Computed values

crystal	symmetry	system	functional	remark	result
Sr2TbAlSe5	Cmc2_1	terbium-on-strontium antisite, site 4a at 0 0.12 0.36, in the growth that favours it most	r2SCAN+rVV10 with HSE06 band edges	further charges may be stable	E_form (EF at midgap) -0.19 eV
Mn2O3F	Amm2	at 300 K	r2SCAN+U	-	phonon thermal conductivity (κph) 25 W/(m·K); phonon thermal conductivity of the isotopically pure crystal 25 W/(m·K); lattice thermal conductivity at a grain size of 100 nm 16 W/(m·K); lattice thermal diffusivity (D_lat) 8.5 mm²/s; isochoric heat capacity per unit volume 2.97 MJ/(m³ K); heat-capacity-weighted anharmonic linewidth-to-frequency ratio in percent 1.0
Ca2PtAl3	P6_3/mmc	-	r2SCAN	-	Ca 3d contribution to N(EF) in states per eV per Ca atom 0.29; Pt 5d contribution to N(EF) in states per eV per Pt atom 0.21; Al 3p contribution to N(EF) in states per eV per Al atom 0.42
RbK2HgF6	P2_1/c	-	r2SCAN	-	magnetization M 0.00 Bohr magnetons per atom